Computed values

When Ge1 O8 Sn3 [P2/m, monoclinic] is calculated with rigid-ion Morse (force field), the volume of the conventional unit cell (12 atoms) is 135.6 Å³ and the volume per atom is 11.30 Å³.
We ran r2SCAN on Pd3Te2 [Cmcm] and found that its volume of the conventional unit cell is 396.6 Å³ and its number of formula units Z is 4.
We ran r2SCAN on Ga3 Na1 [I-4m2, tetragonal] and found that its volume of the conventional unit cell (Z = 6) is 541.0 Å³.
When As1 In4 P3 [Amm2, orthorhombic] is calculated with PBE, the volume of the conventional unit cell is 435.1 Å³ and the number of atoms in the cell is 16.
When Cd1 Mn1 O2 [C2/m, monoclinic] is calculated with r²SCAN+U, the volume of the conventional unit cell is 193.1 Å³ and the number of formula units Z is 4.
We ran PET-OMat-S (machine-learned potential) on C1 Cr2 O1 [R-3m, rhombohedral] (remark: not the ground state) and found that its volume of the conventional unit cell (hexagonal axes, Z = 3) is 121.8 Å³.
We ran rev-vdW-DF2 on Cd2 Se1 Te1 [P4/nmm, tetragonal] and found that its volume of the conventional unit cell (8 atoms) is 206.1 Å³ and its volume per atom is 25.76 Å³.
We ran r²SCAN+D4 on Ba1 Br1 Cl1 H1 [Pm, monoclinic] and found that its volume of the conventional unit cell is 214.8 Å³ and its number of formula units Z is 2.